First-principles data

| compound | symmetry | functional | result |
|---|---|---|---|
| In3Sb | P63/mmc | r2SCAN+rVV10 | DOS at E_F 0.28 per eV per atom |
| CrGe2V5 | P-4m2 | r2SCAN | avg. Bader charge (V) 0.53 e; avg. Bader charge (Cr) 0.03 e; avg. Bader charge (Ge) -1.34 e |